When rutile-type VF2 is calculated with HSE06 hybrid DFT, the ε_inf is 2.42, the index of refraction is 1.55, the Δn is 0.023, the normal-incidence reflectance below the band gap is 0.047 and the electronic polarizability αe is 2.87 Å³ per formula unit.